First-principles data

compound & method & remark & result \\
\hline
AlAs0.0625Sb0.9375/GaAs0.1875Sb0.8125 on GaSb(001) & HSE06 + SOC & - & Ec(GaAs0.1875Sb0.8125) - Ec(AlAs0.0625Sb0.9375) -0.679 eV; Ev(AlAs0.0625Sb0.9375) - Ev(GaAs0.1875Sb0.8125) -0.451 eV; calculated band gap Eg of AlAs0.0625Sb0.9375 1.502 eV; calculated band gap Eg of GaAs0.1875Sb0.8125 0.371 eV \\
Si0.84375Ge0.125Sn0.03125/Ge0.25Si0.75 heterojunction, strained to Si (001) & HSE06 + SOC & - & Ec(Si0.75Ge0.25) - Ec(Si0.84375Ge0.125Sn0.03125) 0.0496 eV; Ev(Si0.84375Ge0.125Sn0.03125) - Ev(Si0.75Ge0.25) -0.00790 eV; calculated band gap Eg of Si0.84375Ge0.125Sn0.03125 0.894 eV; calculated band gap Eg of Ge0.25Si0.75 0.935 eV \\
PbZrO3/BaSn0.5Ge0.5O3 on BaSn0.5Ge0.5O3(001) & a dielectric-dependent hybrid + SOC & this method failed a lab check: barrier for electrons & Ec(BaSn0.5Ge0.5O3) - Ec(PbZrO3) -2.332 eV \\
Al0.375In0.625As/GaSb heterojunction, strained to InP0.875Sb0.125 (001) & HSE06 + SOC & - & Ec(GaSb) - Ec(In0.625Al0.375As) 0.541 eV; Ev(In0.625Al0.375As) - Ev(GaSb) -0.916 eV; calculated band gap Eg of Al0.375In0.625As 1.072 eV; calculated band gap Eg of GaSb 0.698 eV \\
Mg0.5625Zn0.4375Se/MgSe0.625S0.375 heterojunction, strained to InP (001) & HSE06 + SOC & - & Ec(MgS0.375Se0.625) - Ec(Zn0.4375Mg0.5625Se) 0.293 eV; Ev(Zn0.4375Mg0.5625Se) - Ev(MgS0.375Se0.625) 0.550 eV; calculated band gap Eg of Mg0.5625Zn0.4375Se 2.843 eV; calculated band gap Eg of MgSe0.625S0.375 3.686 eV \\
Al0.625In0.375As/GaSb0.4375As0.5625 heterojunction, strained to InP (001) & HSE06 + SOC & - & Ec(GaAs0.5625Sb0.4375) - Ec(In0.375Al0.625As) -0.250 eV; Ev(In0.375Al0.625As) - Ev(GaAs0.5625Sb0.4375) -0.670 eV; calculated band gap Eg of Al0.625In0.375As 1.61 eV; calculated band gap Eg of GaSb0.4375As0.5625 0.690 eV \\
SrSnO3/SrZrO3 heterojunction, strained to BaSnO3 (001) & a dielectric-dependent hybrid + SOC & this method failed a lab check: barrier for electrons & Ec(SrZrO3) - Ec(SrSnO3) 2.038 eV \\
Si/Si0.625Ge0.34375Sn0.03125 heterojunction, strained to Si (001) & HSE06 + SOC & - & Ec(Si0.625Ge0.34375Sn0.03125) - Ec(Si) 0.101 eV; Ev(Si) - Ev(Si0.625Ge0.34375Sn0.03125) -0.471 eV; calculated band gap Eg of Si 1.123 eV; calculated band gap Eg of Si0.625Ge0.34375Sn0.03125 0.753 eV \\
Ga0.4375Al0.5625As/Ga0.75In0.25As heterojunction, strained to GaAs (001) & HSE06 + SOC & - & Ec(In0.25Ga0.75As) - Ec(Al0.5625Ga0.4375As) -0.579 eV; Ev(Al0.5625Ga0.4375As) - Ev(In0.25Ga0.75As) -0.427 eV; calculated band gap Eg of Ga0.4375Al0.5625As 1.956 eV; calculated band gap Eg of Ga0.75In0.25As 0.950 eV \\
In0.6875Ga0.3125Sb/In0.9375Ga0.0625Sb on In0.9375Ga0.0625Sb(001) & HSE06 + SOC & a layer has next to no gap & Ec(In0.9375Ga0.0625Sb) - Ec(In0.6875Ga0.3125Sb) 0.071 eV; Ev(In0.6875Ga0.3125Sb) - Ev(In0.9375Ga0.0625Sb) 0.070 eV; calculated band gap Eg of In0.6875Ga0.3125Sb -0.077 eV; calculated band gap Eg of In0.9375Ga0.0625Sb 0.063 eV \\
In0.0625Al0.5625Ga0.375N/Ga0.875In0.125N heterojunction, strained to GaN (0001) & HSE06 + SOC & - & Ec(In0.125Ga0.875N) - Ec(In0.0625Al0.5625Ga0.375N) -0.791 eV; calculated band gap Eg of In0.0625Al0.5625Ga0.375N 3.95 eV; calculated band gap Eg of Ga0.875In0.125N 2.75 eV \\
In0.125Al0.25Ga0.625Sb/In0.75Al0.25As0.75Sb0.25 heterojunction, strained to InAs (001) & HSE06 + SOC & - & Ec(In0.75Al0.25As0.75Sb0.25) - Ec(In0.125Al0.25Ga0.625Sb) -0.745 eV; Ev(In0.125Al0.25Ga0.625Sb) - Ev(In0.75Al0.25As0.75Sb0.25) 0.460 eV; calculated band gap Eg of In0.125Al0.25Ga0.625Sb 0.838 eV; calculated band gap Eg of In0.75Al0.25As0.75Sb0.25 0.554 eV \\
In0.375Ga0.625As0.875Sb0.125/Al0.6875Ga0.3125As0.5Sb0.5 heterojunction, strained to InP (001) & HSE06 + SOC & - & Ec(Al0.6875Ga0.3125As0.5Sb0.5) - Ec(In0.375Ga0.625As0.875Sb0.125) 0.975 eV; Ev(In0.375Ga0.625As0.875Sb0.125) - Ev(Al0.6875Ga0.3125As0.5Sb0.5) 0.0851 eV; calculated band gap Eg of In0.375Ga0.625As0.875Sb0.125 0.502 eV; calculated band gap Eg of Al0.6875Ga0.3125As0.5Sb0.5 1.56 eV \\
Ge0.5625Si0.4375/Ge heterojunction, strained to Ge (110) & HSE06 + SOC & - & Ec(Ge) - Ec(Si0.4375Ge0.5625) 0.104 eV; Ev(Si0.4375Ge0.5625) - Ev(Ge) -0.282 eV; calculated band gap Eg of Ge0.5625Si0.4375 0.894 eV; calculated band gap Eg of Ge 0.716 eV \\
Ga0.0625In0.9375Sb/Al0.375In0.625Sb heterojunction, strained to In0.875Ga0.125Sb (001) & HSE06 + SOC & - & Ec(In0.625Al0.375Sb) - Ec(In0.9375Ga0.0625Sb) 0.419 eV; Ev(In0.9375Ga0.0625Sb) - Ev(In0.625Al0.375Sb) 0.128 eV; calculated band gap Eg of Ga0.0625In0.9375Sb 0.070 eV; calculated band gap Eg of Al0.375In0.625Sb 0.617 eV \\
SrZrO3/PbHf0.75Zr0.25O3 heterojunction, strained to Ba0.5Pb0.5ZrO3 (001) & a dielectric-dependent hybrid + SOC & this method failed a lab check: barrier for electrons & Ec(PbZr0.25Hf0.75O3) - Ec(SrZrO3) -1.647 eV \\
Ge0.40625Si0.59375/Si heterojunction, strained to Si (110) & HSE06 + SOC & - & Ec(Si) - Ec(Si0.59375Ge0.40625) -0.095 eV; Ev(Si0.59375Ge0.40625) - Ev(Si) 0.445 eV; calculated band gap Eg of Ge0.40625Si0.59375 0.772 eV; calculated band gap Eg of Si 1.123 eV \\
Ga0.25Al0.75N/Ga0.375Al0.625N heterojunction, strained to AlN (10−10) & HSE06 + SOC & - & Ec(Al0.625Ga0.375N) - Ec(Al0.75Ga0.25N) -0.153 eV; calculated band gap Eg of Ga0.25Al0.75N 4.989 eV; calculated band gap Eg of Ga0.375Al0.625N 4.707 eV \\
Si0.03125Ge0.96875/Al0.625Ga0.375P0.75Sb0.25 on ZnS0.625Te0.375(110) & HSE06 + SOC & this method failed a lab check: barrier for electrons & Ec(Al0.625Ga0.375P0.75Sb0.25) - Ec(Si0.03125Ge0.96875) 0.044 eV \\
InAs/Al0.9375In0.0625As heterojunction, strained to InP (001) & HSE06 + SOC & - & Ec(In0.0625Al0.9375As) - Ec(InAs) 0.847 eV; Ev(InAs) - Ev(In0.0625Al0.9375As) 0.494 eV; calculated band gap Eg of InAs 0.319 eV; calculated band gap Eg of Al0.9375In0.0625As 1.66 eV \\
PbSn0.75Zr0.25O3/Ag0.5K0.5TaO3 heterojunction, strained to CaZr0.5Sn0.5O3 (001) & a dielectric-dependent hybrid + SOC & this method failed a lab check: barrier for electrons & Ec(K0.5Ag0.5TaO3) - Ec(PbZr0.25Sn0.75O3) -0.116 eV \\
Bi0.5Y0.5GaO3/SrSnO3 heterojunction, strained to PbTiO3 (001) & a dielectric-dependent hybrid + SOC & this method failed a lab check: barrier for electrons & Ec(SrSnO3) - Ec(Y0.5Bi0.5GaO3) -1.266 eV \\
In0.625Ga0.375As0.25Sb0.75/In0.5Al0.5As0.25Sb0.75 heterojunction, strained to In0.375Al0.625Sb (110) & HSE06 + SOC & a layer has next to no gap & Ec(In0.5Al0.5As0.25Sb0.75) - Ec(In0.625Ga0.375As0.25Sb0.75) 0.499 eV; Ev(In0.625Ga0.375As0.25Sb0.75) - Ev(In0.5Al0.5As0.25Sb0.75) 0.199 eV; calculated band gap Eg of In0.625Ga0.375As0.25Sb0.75 0.044 eV; calculated band gap Eg of In0.5Al0.5As0.25Sb0.75 0.742 eV \\
GaSb/AlSb0.8125As0.1875 heterojunction, strained to AlP0.0625Sb0.9375 (001) & HSE06 + SOC & - & Ec(AlAs0.1875Sb0.8125) - Ec(GaSb) 0.326 eV; Ev(GaSb) - Ev(AlAs0.1875Sb0.8125) 0.530 eV; calculated band gap Eg of GaSb 0.568 eV; calculated band gap Eg of AlSb0.8125As0.1875 1.424 eV \\